Simulation summary

| crystal | symmetry | system | method | (V − V0)/V0 [%] |
|---|---|---|---|---|
| rhombohedral Ga2Al3P5 | R3m | at 1 GPa | r²SCAN | -1.087 |
| MgGeZnSe3 | P3m1 | at 1.5 GPa | HSE | -2.054 |
| tetragonal ZnLuAlSe4 | I-4 | at 1 GPa | GGA-PBEsol | -12.84 |
| trigonal NbMo3Se6Te2 | P3m1 | at 4 GPa | r2SCAN+D3(BJ) | -6.759 |
| hexagonal Pd5AuSn3 | P6_3/mcm | at 7.5 GPa | r²SCAN | -4.422 |
| tetragonal SnSi7 | I-42m | at 1 GPa | r²SCAN | -1.107 |
| tetragonal Ti3Pd5 | P4/mmm | at 5 GPa | r²SCAN | -2.630 |
| rhombohedral Ga5Al2P3Sb4 | R3m | at 6 GPa | r²SCAN | -7.569 |
| tetragonal Mg2Pt2ZnIn | P-4m2 | at 8 GPa | r²SCAN | -7.096 |
| orthorhombic PbO | Pnma | at 2 GPa | r2SCAN+rVV10 | -5.932 |